Q: What does r2SCAN meta-GGA give for hexagonal CaZnGa intermetallic [No. 187]?
A: The volume of the unit cell is 63.42 Å³, the number of atoms in the cell is 3 and the volume per atom is 21.14 Å³.

Q: What does r²SCAN+D3(BJ) give for monoclinic B$_{2}$S$_{2}$O$_{9}$ [No. 5]?
A: The volume of the unit cell is 275.2 Å³ and the number of atoms in the cell is 26.

Task: estimate the r²SCAN+rVV10 result for monoclinic Sb$_{2}$O$_{5}$ [No. 15].
Answer: volume of the unit cell 319.5 Å³ and number of formula units Z 4

Task: estimate the r2SCAN meta-GGA result for rhombohedral CsGeF$_{3}$ [No. 161].
Answer: volume of the unit cell (hexagonal axes) 643.9 Å³ and number of formula units Z 6

Task: estimate the r2SCAN meta-GGA result for Ni2TaAl [P4/mmm].
Answer: volume of the unit cell (Z = 1) 51.42 Å³

Q: What does MACE-MPA-0 (machine-learned potential) give for orthorhombic Al$_{3}$BN$_{3}$Sb [No. 38]?
A: The volume of the unit cell is 217.6 Å³ and the number of atoms in the cell is 16.

Q: What does DFT-LDA give for orthorhombic zirconium hafnium oxide (ZrHf$_{3}$O$_{8}$) [No. 25]?
A: The volume of the unit cell is 241.9 Å³, the number of formula units Z is 1 and the volume per atom is 20.16 Å³.

Q: What does DFT-LDA give for chalcopyrite CuBSe$_{2}$ [No. 122]?
A: The volume of the unit cell is 257.9 Å³ and the number of formula units Z is 4.

Q: What does rev-vdW-DF2 give for rhombohedral Sb$_{3}$Te$_{4}$ [No. 166]?
A: The volume of the unit cell (hexagonal axes, 21 atoms) is 676.8 Å³.

Q: What does DFT (PBEsol) give for NbCuB [P-62m]?
A: The volume of the unit cell (Z = 3) is 100.7 Å³.

Q: What does BEEF-vdW give for orthorhombic HRhS$_{2}$ [No. 31]?
A: The volume of the unit cell is 139.0 Å³, the number of formula units Z is 2 and the volume per atom is 17.37 Å³.

Q: What does revTPSS give for KNi2Se2 [I4/mmm]?
A: The volume of the unit cell (Z = 2) is 197.1 Å³ and the volume per atom is 19.71 Å³.

Q: What does r²SCANh give for cubic ordered Mg$_{0.75}$Hg$_{0.25}$Te [No. 215]?
A: The volume of the unit cell is 272.2 Å³ and the number of atoms in the cell is 8.

Task: estimate the r²SCAN+D3(BJ) result for rhombohedral Ca$_{2}$SCl$_{2}$ [No. 166].
Answer: volume of the unit cell (hexagonal axes) 382.9 Å³ and number of atoms in the cell 15

Task: estimate the r2SCAN meta-GGA result for Zr3TiO8 [Fmm2].
Answer: volume of the unit cell 531.8 Å³ and number of formula units Z 4

Q: What does DFT (PBE) give for rhombohedral ordered Ta$_{0.5}$Nb$_{0.5}$B [No. 166]?
A: The volume of the unit cell (hexagonal axes) is 146.4 Å³ and the number of atoms in the cell is 12.

Task: estimate the EAM (force field) result for tetragonal TaAg$_{5}$ intermetallic [No. 123].
Answer: volume of the unit cell 103.8 Å³ and number of atoms in the cell 6

Task: estimate the DFT (PBE) result for orthorhombic B$_{2}$AlSb$_{3}$ [No. 44].
Answer: volume of the unit cell 265.5 Å³ and number of atoms in the cell 12

Q: What does PET-OMat-S (machine-learned potential) give for orthorhombic MnCo intermetallic [No. 65] (remark: not the ground state)?
A: The volume of the unit cell (Z = 6) is 130.1 Å³.

Task: estimate the r²SCAN+D4 result for tetragonal mercury selenide (HgSe) [No. 136].
Answer: volume of the unit cell 246.0 Å³ and number of atoms in the cell 8

Q: What does r²SCAN+rVV10 give for monoclinic C$_{8}$H$_{7}$BrO$_{3}$ [No. 15]?
A: The volume of the unit cell is 1584 Å³, the number of formula units Z is 8 and the volume per atom is 10.42 Å³.

Task: estimate the DFT-LDA result for CaMgIn2 [Fm-3m].
Answer: volume of the unit cell 375.3 Å³ and number of atoms in the cell 16

Q: What does r²SCAN+D3(BJ)+SOC give for tetragonal molybdenum boride (Mo$_{3}$B$_{2}$) [No. 127]?
A: The volume of the unit cell is 112.3 Å³ and the number of formula units Z is 2.

Q: What does r²SCAN+rVV10 give for tetragonal thorium cobalt silicide (ThCoSi) [No. 129]?
A: The volume of the unit cell (6 atoms) is 112.9 Å³.

Task: estimate the DFT-LDA result for hexagonal titanium phosphide (TiP) [No. 187].
Answer: volume of the unit cell (2 atoms) 29.90 Å³

Q: What does r2SCAN meta-GGA give for tetragonal LaAgOTe [No. 129]?
A: The volume of the unit cell is 179.2 Å³, the number of formula units Z is 2 and the volume per atom is 22.40 Å³.

Task: estimate the r2SCAN meta-GGA result for cubic perovskite LaCuO$_{3}$.
Answer: volume of the unit cell 56.65 Å³ and number of atoms in the cell 5

Task: estimate the DFT (PBEsol) result for tetragonal magnesium vanadium germanide (MgVGe) [No. 129].
Answer: volume of the unit cell (Z = 2) 98.28 Å³ and volume per atom 16.38 Å³

Q: What does r2SCAN meta-GGA give for hexagonal LaAu$_{5}$ intermetallic [No. 191]?
A: The volume of the unit cell (6 atoms) is 126.6 Å³ and the volume per atom is 21.10 Å³.

Q: What does r2SCAN meta-GGA give for rhombohedral barium molybdenum tungsten oxide (Ba$_{6}$MoWO$_{12}$) [No. 148]?
A: The volume of the unit cell (hexagonal axes, 60 atoms) is 1106 Å³.

Task: estimate the HSE06 hybrid DFT result for orthorhombic sodium hafnium nitride (NaHf$_{2}$N$_{3}$) [No. 63].
Answer: volume of the unit cell (Z = 4) 348.7 Å³

Task: estimate the DFT-LDA result for trigonal HgPbSTe [No. 156].
Answer: volume of the unit cell 126.3 Å³ and number of formula units Z 1